Computed values

Within MACE-MPA-0 (machine-learned potential), strontium magnesium selenide (Sr4MgSe5) in I4/mmm, tetragonal is found to have a cell volume of 590.4 Å³ and a number of atoms in the cell of 20.

Within LDA, tungsten molybdenum silicide (WMoSi4) in P4/nmm, tetragonal is found to have a cell volume of 158.2 Å³, a number of formula units Z of 2 and a volume per atom of 13.18 Å³.

Within LDA, lithium copper ruthenium bromide (LiCuRuBr6) in R3, rhombohedral is found to have a cell volume (hexagonal axes, 27 atoms) of 598.3 Å³ and a volume per atom of 22.16 Å³.

Lu2O2(CN2) in P-3m1, trigonal was studied in HSE06, where its cell volume equals 92.47 Å³, its number of formula units Z equals 1 and its volume per atom equals 13.21 Å³.

Within r2SCAN, cerium tungsten nitride (Ce3WN6) in Cmc2_1, orthorhombic is found to have a cell volume (40 atoms) of 600.4 Å³.

ordered W0.875Mo0.125 in P-4m2, tetragonal was studied in rVV10, where its cell volume equals 134.0 Å³ and its number of atoms in the cell equals 8.

YCu2O4 in C2/c was studied in r2SCAN+U, where its cell volume (28 atoms) equals 304.4 Å³.

Within AM05, scandium hafnium carbide (Sc2HfC2) in Immm, orthorhombic is found to have a cell volume of 149.3 Å³ and a number of atoms in the cell of 10.

Within EAM (force field), the Ta-Ni compound Ta4Ni3 in P6/mmm, hexagonal is found to have a cell volume (Z = 1) of 103.1 Å³.

Within PET-OMAD-S (machine-learned potential), Ti3Au in P4/mmm is found to have a cell volume (Z = 1) of 65.86 Å³ and a volume per atom of 16.47 Å³.

Within PBEsol, lanthanum titanium silicide (LaTiSi) in P4/nmm, tetragonal is found to have a cell volume of 130.3 Å³, a number of formula units Z of 2 and a volume per atom of 21.72 Å³.

Within r2SCAN, SiO2 in I-42d is found to have a cell volume of 178.3 Å³, a number of atoms in the cell of 12 and a volume per atom of 14.86 Å³.

the Ca-Mn-Ga compound Ca2Mn2Ga in C2/c, monoclinic was studied in PBE, where its cell volume equals 456.2 Å³ and its number of atoms in the cell equals 20.

zirconium monosilicide in F-43m, cubic was studied in optPBE-vdW, where its cell volume equals 228.2 Å³ and its number of formula units Z equals 4.

Within MACE-MPA-0 (machine-learned potential), magnesium niobate in Cmmm, orthorhombic is found to have a cell volume of 433.2 Å³ and a number of atoms in the cell of 36.

Within optB88-vdW, pyrite-type zinc disulfide is found to have a cell volume of 215.5 Å³ and a number of atoms in the cell of 12.

CoZnOSe in P3m1, trigonal was studied in PBEsol, where its cell volume equals 62.81 Å³, its number of formula units Z equals 1 and its volume per atom equals 15.70 Å³.

TaPbS2 in P63/mmc was studied in PBE, where its cell volume equals 179.0 Å³, its number of atoms in the cell equals 8 and its volume per atom equals 22.37 Å³.

rubidium cadmium trifluoride in R-3c, rhombohedral was studied in r2SCAN, where its cell volume (hexagonal axes, 30 atoms) equals 513.9 Å³ and its volume per atom equals 17.13 Å³.

Within r2SCAN, ZrS2 in P21/c is found to have a cell volume (Z = 4) of 248.3 Å³.

In6AsSb5 in Cm, monoclinic was studied in PBE, where its cell volume equals 847.8 Å³ and its number of formula units Z equals 2.

Within PBEsol, B3 beryllium selenide is found to have a cell volume of 135.9 Å³ and a number of atoms in the cell of 8.

Within PBEsol, CaMgSi in F-43m is found to have a cell volume (12 atoms) of 298.5 Å³.

Within SevenNet-0 (machine-learned potential), Mg4CuO5 in I4/mmm is found to have a cell volume (Z = 2) of 192.5 Å³.

Within PBEsol, Ca3RuO6 in C2/m is found to have a cell volume (Z = 2) of 254.6 Å³ and a volume per atom of 12.73 Å³.

Within PET-OMat-S (machine-learned potential), Ga2PSb in P3m1, trigonal is found to have a cell volume of 101.4 Å³ and a number of formula units Z of 1.

Within MACE-MPA-0 (machine-learned potential), magnesium tin nitride (MgSn3N4) in I4/mmm, tetragonal is found to have a cell volume of 212.0 Å³ and a number of formula units Z of 2.

potassium sodium titanium fluoride (KNaTiF6) in P4/nmm, tetragonal was studied in r2SCAN+rVV10, where its cell volume equals 278.8 Å³ and its number of atoms in the cell equals 18.

Within CHGNet 0.3.0 (machine-learned potential), rhombohedral potassium niobium oxide in R3m, rhombohedral is found to have a cell volume (hexagonal axes) of 205.6 Å³ and a number of atoms in the cell of 15.

Within PBE, HfGeSi2O8 in P2, monoclinic is found to have a cell volume (Z = 1) of 127.0 Å³.

titanium cobalt boride (TiCoB4) in Cmmm, orthorhombic was studied in r2SCAN, where its cell volume (24 atoms) equals 192.7 Å³.

post-perovskite calcium iridate was studied in SevenNet-0 (machine-learned potential), where its cell volume (Z = 4) equals 233.4 Å³.